First-principles data

According to r2SCAN meta-GGA, strontium yttrium fluoride (Sr2YF7) in P63/mmc, no. 194 has a total magnetic moment of 0.00 μB/formula unit. At the r2SCAN meta-GGA level, gadolinium iron silicide (GdFeSi2) in Cmcm, no. 63 shows a magnetic moment per formula unit of 0.00 μB. According to r2SCAN meta-GGA, barium titanium sulfide (Ba2TiS4) in Pnma, no. 62 has a net magnetic moment of 0.00 μB per formula unit. According to r2SCAN meta-GGA, terbium lutetium tungsten carbide (TbLuW2C3) in Cm, no. 8 (remark: 4f moments left out) has a magnetic moment of 0.00 μB per formula unit. According to r2SCAN meta-GGA, BaFeAlH6 in P312 has a magnetic moment of 0.00 μB/formula unit. At the r2SCAN+U level, strontium iron oxide (SrFe4O8) in P-1, no. 2 shows a magnetic moment of 0.00 μB per formula unit. According to r2SCAN meta-GGA, intermetallic Zr2Ti3Ru in R-3m, no. 166 has a net moment per formula unit of 0.00 μB. According to r2SCAN+rVV10, intermetallic Rh2CoPtAl4 in P4/mmm, no. 123 (remark: another spin order may be lower) has a magnetic moment of 0.87 μB per formula unit. According to r2SCAN meta-GGA, LiBiTc2O6 in R-3 has a total magnetic moment of 0.00 μB per formula unit. At the r2SCAN+rVV10 level, K6Li3Al3Sb2As4 in Ibam, no. 72 shows a magnetic moment of 0.00 μB per formula unit. At the HISS level, Na2IrF6 in P-31m (remark: other calculations of this phase find no net moment) shows a magnetic moment per formula unit of 1.00 μB. According to r2SCAN meta-GGA, intermetallic HfRe2 in P63/mmc, no. 194 has a magnetic moment of 0.00 μB/formula unit. At the r2SCAN+U level, potassium iron oxide (KFe5O6) in P1, no. 1 shows a magnetic moment of 0.00 μB/formula unit. According to mTASK, Na2AlNiO4 in P2/m (remark: not the ground state) has a total magnetic moment of 0.00 μB per formula unit. According to r2SCAN meta-GGA, hexagonal KLaF4 in P-6, no. 174 has a total magnetic moment per formula unit of 0.00 μB. According to r2SCAN meta-GGA, manganese thallium fluoride (MnTlF5) in Pnma, no. 62 has a net magnetisation of 0.00 μB per formula unit. At the r2SCAN meta-GGA level, intermetallic Ti8Nb in C2/m, no. 12 (remark: the magnetic order is undecided) shows a total spin moment of 1.03 μB/formula unit. According to r2SCAN+rVV10, Ca3Pd2 in R-3 has a magnetic moment of 0.00 μB per formula unit. At the r2SCAN meta-GGA level, Mg3B5C in P-6m2, no. 187 shows a total spin moment of 0.00 μB/formula unit. At the r2SCAN meta-GGA level, strontium tin selenide (Sr2SnSe3) in P-3m1, no. 164 shows a total magnetic moment of 0.00 μB per formula unit. At the r2SCAN meta-GGA level, CuSO4 in P-42c, no. 112 (remark: other calculations of this phase find no net moment) shows a net moment of 1.00 μB/formula unit. At the DFT (PBE) level, MgS2O7 in P-1, no. 2 shows a total magnetic moment of 0.00 μB per formula unit. According to r2SCAN+rVV10, GdICl2 in C2/m, no. 12 has a total magnetic moment of 0.00 μB/formula unit. According to r2SCAN meta-GGA, Ni2GaAs in Pmc21 has a net magnetic moment per f.u. of 0.00 μB.